Simulation summary

Calculations on tetragonal La5As4Br (space group No. 87) with r2SCAN with the coupling to phonons yield a Sommerfeld coefficient γ (r2SCAN, SOC-corrected where applicable) of 9.95 mJ/(mol K²).
With r2SCAN with the coupling to phonons, we obtain for orthorhombic SrSi6 (space group No. 63) a Sommerfeld coefficient γ (r2SCAN, SOC-corrected where applicable) of 6.25 mJ/(mol K²).
With Eliashberg theory (on r2SCAN's linear response, with PBEsol's spin-orbit correction), we obtain for Hf5B6 (space group Cmmm) a Sommerfeld coefficient γ (r2SCAN, SOC-corrected where applicable) of 9.47 mJ/(mol K²), an anisotropic Eliashberg Tc (r2SCAN, with any spin-orbit correction) of 0.0 K, an electron-phonon coupling constant λ of 0.29, a Tc (iso. Eliashberg, r2SCAN, incl. any SOC correction) of 0.0 K, a λ⟨ω²⟩ (r2SCAN, with any SOC correction) of 480 meV² and an ω_log of 27.4 meV.
With r2SCAN with the coupling to phonons, we obtain for orthorhombic Al9Ti (space group No. 65) (spin-orbit: if heavy) a Sommerfeld coefficient γ (r2SCAN, SOC-corrected where applicable) of 13.10 mJ/(mol K²).
With r2SCAN with the coupling to phonons, we obtain for monoclinic ZrSc5N4 (space group No. 12) a Sommerfeld coefficient γ (r2SCAN, SOC-corrected where applicable) of 8.13 mJ/(mol K²).
With r2SCAN with the coupling to phonons, we obtain for Ca2Zn3Al6 (space group P-62m) a Sommerfeld coefficient γ (r2SCAN, SOC-corrected where applicable) of 10.75 mJ/(mol K²).
Calculations on cubic Sn2Ni (space group No. 225) with Eliashberg theory (on r2SCAN's linear response, with PBEsol's spin-orbit correction) yield a Sommerfeld coefficient γ (r2SCAN, SOC-corrected where applicable) of 3.29 mJ/(mol K²), an anisotropic Eliashberg Tc (r2SCAN, with any spin-orbit correction) of 0.0 K, an electron-phonon coupling constant λ of 0.26, a Tc (isotropic Migdal–Eliashberg) of 0.0 K, a λ⟨ω²⟩ (r2SCAN, with any SOC correction) of 63 meV² and an Allen-Dynes logarithmic average frequency ωln (r2SCAN, any SOC correction included) of 13.3 meV.
With r2SCAN with the coupling to phonons, we obtain for orthorhombic Nb3B4 (space group No. 71) a Sommerfeld coefficient γ (r2SCAN, SOC-corrected where applicable) of 6.09 mJ/(mol K²).
With r2SCAN with the coupling to phonons, we obtain for orthorhombic CaGe (space group No. 62) (spin-orbit: if heavy) a Sommerfeld coefficient γ (r2SCAN, SOC-corrected where applicable) of 2.07 mJ/(mol K²).
With Eliashberg theory (on r2SCAN's linear response, with PBEsol's spin-orbit correction), we obtain for tetragonal In4Au3K (space group No. 123) a Sommerfeld coefficient γ (r2SCAN, SOC-corrected where applicable) of 11.66 mJ/(mol K²), an anisotropic Eliashberg Tc (r2SCAN, with any spin-orbit correction) of 0.6 K, an electron-phonon coupling constant λ of 0.53, a Tc (isotropic Migdal–Eliashberg) of 0.6 K, a r2SCAN London penetration depth λL in the clean limit, including any SOC correction of 47 nm and a ξ_clean (r²SCAN, incl. spin-orbit coupling correction, if any) of 1171 nm.
Calculations on rhombohedral Mo4Zr2Sc3C9 (space group No. 166) (spin-orbit: if heavy) with r2SCAN with the coupling to phonons yield a Sommerfeld coefficient γ (r2SCAN, SOC-corrected where applicable) of 40.08 mJ/(mol K²).
With Eliashberg theory (on r2SCAN's linear response, with PBEsol's spin-orbit correction), we obtain for rhombohedral Pb4Hg (space group No. 166) a Sommerfeld coefficient γ (r2SCAN, SOC-corrected where applicable) of 29.43 mJ/(mol K²), an anisotropic Eliashberg Tc (r2SCAN, with any spin-orbit correction) of 8.7 K, an electron-phonon coupling constant λ of 3.61, a Tc (iso. Eliashberg, r2SCAN, incl. any SOC correction) of 8.5 K, a superconducting gap variation across the Fermi surface (r2SCAN, SOC-corrected where applicable) of 12 % and a r2SCAN London penetration depth λL in the clean limit, including any SOC correction of 59 nm.
Calculations on Mg2Ni3Cd3 (space group P4/mmm) (spin-orbit: if heavy) with r2SCAN with the coupling to phonons yield a Sommerfeld coefficient γ (r2SCAN, SOC-corrected where applicable) of 10.67 mJ/(mol K²).
Calculations on trigonal AlTc16Zr4Sc3 (space group No. 156) (spin-orbit: if heavy) with r2SCAN with the coupling to phonons yield a Sommerfeld coefficient γ (r2SCAN, SOC-corrected where applicable) of 115.28 mJ/(mol K²).
Calculations on cubic dysprosium monoselenide (space group No. 225) with r2SCAN with the coupling to phonons yield a Sommerfeld coefficient γ (r2SCAN, SOC-corrected where applicable) of 4.26 mJ/(mol K²).
Calculations on rhombohedral Pb3As2 (space group No. 166) with Eliashberg theory (on r2SCAN's linear response, with PBEsol's spin-orbit correction) yield a Sommerfeld coefficient γ (r2SCAN, SOC-corrected where applicable) of 3.71 mJ/(mol K²), an electron-phonon coupling constant λ of 0.52, a r2SCAN London penetration depth λL in the clean limit, including any SOC correction of 121 nm, a λ⟨ω²⟩ (r2SCAN, with any SOC correction) of 52 meV² and an Allen-Dynes logarithmic average frequency ωln (r2SCAN, any SOC correction included) of 7.5 meV.
With Eliashberg theory (on r2SCAN's linear response, with PBEsol's spin-orbit correction), we obtain for trigonal Hf2ScN3 (space group No. 164) a Sommerfeld coefficient γ (r2SCAN, SOC-corrected where applicable) of 5.63 mJ/(mol K²), an anisotropic Eliashberg Tc (r2SCAN, with any spin-orbit correction) of 4.9 K, an electron-phonon coupling constant λ of 0.589, a Tc (iso. Eliashberg, r2SCAN, incl. any SOC correction) of 4.4 K, a superconducting gap variation across the Fermi surface (r2SCAN, SOC-corrected where applicable) of 55 % and a r2SCAN London penetration depth λL in the clean limit, including any SOC correction of 35 nm.
Calculations on Hf2CS MAX phase with Eliashberg theory (on r2SCAN's linear response, with PBEsol's spin-orbit correction) yield a Sommerfeld coefficient γ (r2SCAN, SOC-corrected where applicable) of 1.55 mJ/(mol K²), an anisotropic Eliashberg Tc (r2SCAN, with any spin-orbit correction) of 0.0 K, a r2SCAN e-ph coupling parameter λ (incl. SOC correction, if any) of 0.16, a Tc (iso. Eliashberg, r2SCAN, incl. any SOC correction) of 0.0 K, a λ⟨ω²⟩ of 227 meV² and an Allen-Dynes logarithmic average frequency ωln (r2SCAN, any SOC correction included) of 25.2 meV.
Calculations on trigonal Hf3Sc2N4 (space group No. 164) with Eliashberg theory (on r2SCAN's linear response, with PBEsol's spin-orbit correction) yield a Sommerfeld coefficient γ (r2SCAN, SOC-corrected where applicable) of 9.49 mJ/(mol K²), an anisotropic Eliashberg Tc (r2SCAN, with any spin-orbit correction) of 0.9 K, an electron-phonon coupling constant λ of 0.44, a Tc (isotropic Migdal–Eliashberg) of 0.8 K, a r2SCAN London penetration depth λL in the clean limit, including any SOC correction of 78 nm and a ξ_clean (r²SCAN, incl. spin-orbit coupling correction, if any) of 474 nm.
With r2SCAN with the coupling to phonons, we obtain for cubic Al3Sc4Li (space group No. 229) (spin-orbit: if heavy) a Sommerfeld coefficient γ (r2SCAN, SOC-corrected where applicable) of 14.99 mJ/(mol K²).